Simulation summary

crystal	symmetry	method	B/G ratio	longitudinal sound velocity [km/s]	speed of sound (transverse waves) [km/s]	Debye-averaged speed of sound [km/s]	θD [K]	κL,min [W/m·K]
BaCaCuO₃	C2/m, no. 12	r2SCAN	1.98	5.64	3.10	3.46	421	1.1